{"compound": "BaNi₈P₄", "space_group": "I4/m", "method": "DFT-r2SCAN", "E_hull [meV per atom]": 5, "cohesive energy of the solid [eV per atom]": 4.74, "DOS(E_F) [per eV per atom]": 0.57, "γ_bare [mJ/(mol K²)]": 17.4, "density [g cm⁻³]": 6.93}
{"compound": "Mn₃Rh₄Ga", "space_group": "I4/mmm", "method": "DFT-r2SCAN", "E_hull [meV per atom]": 2, "cohesive energy of the solid [eV per atom]": 4.83, "DOS(E_F) [per eV per atom]": 0.63, "γ_bare [mJ/(mol K²)]": 11.84, "density [g cm⁻³]": 9.69}